DFT (PBEsol) predicts that vacancy-ordered double perovskite Cs2PtCl6 [Fm-3m] (+0.8% uniaxial strain along [110]) has a total (electronic + ionic) dielectric constant of 5.6. DFT (r2SCAN) gives La2Cu4Ga3Ge [P-4m2] an unscreened free-carrier plasma energy ħω_p of 4.46 eV, a minimum unscreened plasma energy over polarizations of 3.24 eV, an energy of the lowest-lying plasmon of 13.37 eV, a −ε′/ε″ (633 nm) of 0.36, a solar absorptance at zero transmittance of 38 % and a daylight transmittance of a 10 nm film of 30 %. DFT (r2SCAN) predicts that the (0001) surface of Co3GaGe2 [P6/mmm] has a surface energy of 1.44 J m-2. DFT (r2SCAN) predicts that ScIr2Ga [P4/mmm] has a B_0 of 208 GPa. r2SCAN+rVV10 gives C13H16N2O3 [P-1, #2] an elastic tensor component C45 of -4.7 GPa, an elastic tensor component C46 of -5.2 GPa and an elastic tensor component C56 of 4.4 GPa. r2SCAN shifted to the HSE06 gap with spin–orbit coupling predicts that the Cs-K-Pt-Bi compound CsKPtBi2 [Pmma, #51] has a long-wavelength index of refraction of 3.75, an ion-clamped dielectric constant of 14.1, an optical constant n at 589 nm of 2.89, a long-wavelength refractive-index anisotropy of 1.295, a 589 nm birefringence of 0.610 and a lowest photon energy with direct absorption coefficient α_dir ≥ 1 μm⁻¹ of 0.61 eV. DFT (r2SCAN) predicts that GeLa2Ni4Sb3 [P4mm, #99] has a density of 8.10 g/cm3, an energy relative to competing phases of 72 meV per atom, a cohesive energy E_c of 4.49 eV atom⁻¹ and a DOS at E_F of 0.57 per eV per atom. DFT (r2SCAN) predicts that ScZn3 [P63/mmc] has an absorptive part of the interband relative permittivity at 0.5 eV of 102, an absorptive part of the interband relative permittivity at 0.75 eV of 77, an absorptive part of the interband relative permittivity at 1 eV of 52, an absorptive part of the interband relative permittivity at 1.25 eV of 31, an absorptive part of the interband relative permittivity at 1.5 eV of 20 and an absorptive part of the interband relative permittivity at 2 eV of 15. r2SCAN+U gives Sr6Mn5O15 (strontium manganese oxide) [R32, #155] a band gap pressure coefficient of 2.6 meV/GPa, a calculated band gap volume deformation potential of -0.28 eV, a calculated direct band gap deformation potential ∂E_g,dir/∂ln V of -0.37 eV, a volume scaling exponent of the magnetic moment of 0.26 and a bulk modulus of elasticity of 110 GPa. DFT (r2SCAN) gives the (10-10) surface of LaAg3In2 [P63/mmc] (12.4 Å film) a WF of 4.25 eV. DFT (r2SCAN) predicts that amorphous Hf0.62Ti0.2La0.1Nb0.08Ox (remark: a learned potential made the glass) has an ε(0) of 19.816. DFT (r2SCAN) gives the Ti-Ga compound Ti5Ga3 [I4/mcm, #140] a percentage change in lattice constant a for a volume change of 1% of 0.30 and a Δc/c (%) per 1% ΔV/V of 0.40.